Calculated properties

PBEsol run on V2MoSi2 (P4/mbm) finished: unit cell volume = 132.2 Å³, number of atoms in the cell = 10, volume per atom = 13.22 Å³
r2SCAN run on MgCd3Hf4N8 (C2) finished: volume of the conventional unit cell (32 atoms) = 484.3 Å³